Computed values

A neutral O vacancy defect (site 2 of 2) in CdSr<sub>2</sub>O<sub>3</sub> [#71] (relative to the pure elements, supercell of 30 atoms) was studied in HSE, where its formation enthalpy equals 4.53 eV.
MoHf<sub>2</sub>B<sub>6</sub> [#191] was studied in r²SCAN, where its Hf 5d PDOS at E<sub>F</sub> (states/eV/Hf atom) equals 0.38, its Mo 4d PDOS at E<sub>F</sub> (states/eV/Mo atom) equals 1.14 and its B 2p PDOS at E<sub>F</sub> (states/eV/B atom) equals 0.094.
K<sub>2</sub>NiC<sub>2</sub>O<sub>6</sub> [#166] was studied in r²SCAN+U, where its electron DOS mass m<sub>de</sub> equals 5.7 m_e, its effective density of states in the conduction band at 300 K equals 3.4e+20 per cm³, its separation between the lowest conduction band and the next one of the same spin equals 0.22 eV, its hole effective mass m<sub>p</sub>* equals 2.0 m_e, its density of states effective mass of holes equals 2.9 m_e and its valence band effective density of states N<sub>v</sub> at 300 K equals 1.3e+20 per cm³.
P42/mnm CrO2(110) on Fm-3m Cu(111), fit 3 was studied in r²SCAN+rVV10, where its work of separation W<sub>sep</sub> equals 2.28 J/m², its shortest interatomic distance across the interface equals 1.91 angstrom and its contact potential difference Φ(CrO<sub>2</sub>) − Φ(Cu) equals 1.09 eV.
Within r²SCAN with HSE06 band edges, As vacancy in Ca2BiO2(AsO4) [Cmc21] (remark: further charges may be stable) is found to have an E<sub>ZPL</sub> (electron capture, initial charge -2) of 2.36 eV, a relaxation energy for electron capture in charge state -2 of 0.85 eV, an average phonon energy ⟨ħω⟩ for electron trapping at a defect of charge -2 of 63 meV, a lower bound on the HR factor for electron capture at charge -2 of 13.6, a classical nonradiative multiphonon (NMP) barrier for electron capture in charge state -2 of 0.68 eV and an emission peak energy for radiative electron capture in charge state -2 of 1.52 eV.
PtIrLa<sub>4</sub> [#12] was studied in r²SCAN, where its elastic constant C<sub>44</sub> equals 12.7 GPa, its elastic constant C<sub>55</sub> equals 10.9 GPa, its elastic constant C<sub>66</sub> equals 24.7 GPa, its elastic constant C<sub>15</sub> equals -5.9 GPa, its elastic constant C<sub>25</sub> equals -8.5 GPa and its elastic constant C<sub>35</sub> equals -0.3 GPa.
Ga<sub>5</sub>AuY [#123] was studied in r²SCAN, where its real dielectric function ε<sub>1</sub>(633 nm) equals -4.6 and its ε″(633 nm) equals 30.
YbSi<sub>3</sub> [#139] was studied in r²SCAN, where its bulk modulus K equals 76 GPa.
the C<sub>18</sub>H<sub>10</sub>N<sub>4</sub>O<sub>4</sub>Zn (01-1) surface [#2] (outermost layer H (out of OH), subsurface H (out of ZnCH), C, C, H, a half layer of C, N, ZnC (out of ZnCH), C, O (out of OH) and N, from the bulk band edges) was studied in HSE, where its surface ionization energy equals 6.53 eV.
Y<sub>3</sub>Te<sub>2</sub>Se [#12] was studied in r²SCAN+rVV10, where its color coordinate L* equals 66, its CIELAB a* equals 9, its b* coordinate in CIELAB colour space equals 33 and its CIELAB chroma C* equals 35.
Within HISS+SOC, ZnMgBa<sub>6</sub>S<sub>8</sub> [#155] is found to have a computed E<sub>g</sub>^dir of 3.322 eV, a G<sub>VRH</sub> of 24.51 GPa, a Young's modulus (Voigt–Reuss–Hill average) of 62.16 GPa, an elastic stiffness c11 of 85.76 GPa, an elastic stiffness c12 of 28.84 GPa and an elastic stiffness c13 of 24.53 GPa.
Cr<sub>2</sub>MoW [#123] was studied in r²SCAN, where its W spin moment magnitude (with SOC) equals 0.20 μB, its Mo spin moment magnitude (with SOC) equals 0.26 μB, its Cr spin moment magnitude (with SOC) equals 0.42 μB and its total spin magnetization with SOC equals 0.27 μB per formula unit.